Calculated properties

With r²SCAN, we obtain for Rh [Fm-3m] a unit cell volume of 55.77 Å³, a number of atoms in the cell of 4 and a volume per atom of 13.94 Å³.
With LDA, we obtain for Ga2Zr [P6/mmm] a unit cell volume (3 atoms) of 50.61 Å³.
With MACE-MPA-0 (machine-learned potential), we obtain for L12 Cu3Pt a unit cell volume of 51.92 Å³ and a number of formula units Z of 1.
Calculations on KLaF4 (potassium lanthanum fluoride) [I41/amd] with r²SCAN+rVV10 yield a unit cell volume (24 atoms) of 401.5 Å³ and a volume per atom of 16.73 Å³.
With r²SCAN, we obtain for La2MnIrN4 [I41/a] a unit cell volume (Z = 16) of 1850 Å³ and a volume per atom of 14.45 Å³.
With r²SCAN, we obtain for Al3Ni2 [I4/mmm] a unit cell volume of 124.7 Å³ and a number of atoms in the cell of 10.
With SevenNet-0 (machine-learned potential), we obtain for Ir8Ni [I4/mmm] a unit cell volume (18 atoms) of 255.4 Å³ and a volume per atom of 14.19 Å³.
With r²SCAN, we obtain for Co3Pd [I4/mmm] a unit cell volume (Z = 2) of 96.24 Å³.
With HSE, we obtain for CdCu2GeSe3Te [Cm] a unit cell volume (16 atoms) of 395.2 Å³.
Calculations on elpasolite F6KRb2V with WC yield a unit cell volume (Z = 4) of 691.7 Å³.
With r²SCAN, we obtain for Fe2Na3O2S2 [C2/c] a unit cell volume of 590.4 Å³, a number of formula units Z of 4 and a volume per atom of 16.40 Å³.
With GGA-PBEsol, we obtain for InGaAlSb3 [Amm2] a unit cell volume (Z = 4) of 580.5 Å³.
Calculations on C2S4Zn [P21/c] with rev-vdW-DF2 yield a unit cell volume (14 atoms) of 258.2 Å³.
Calculations on In2O6Sr3 [I4/mmm] with HSE yield a unit cell volume of 345.2 Å³ and a number of formula units Z of 2.
Calculations on CuCl (copper(I) chloride) [P4/nmm] with LDA yield a unit cell volume (4 atoms) of 68.17 Å³.
With r²SCAN+D3(BJ), we obtain for Al4BrClI2Te4 [P1] a unit cell volume of 423.6 Å³ and a number of formula units Z of 1.